Computed values

Within r2SCAN+rVV10, the rhombohedral alumina(01-12)/orthorhombic nickel monosilicide (001) interface (remark: an idealized interface; this method failed its lab check) is found to have a static (relaxed-ion) inverse interfacial capacitance of -0.8 m²/F and an added EOT (electronic + ionic response) of -0.3 Å.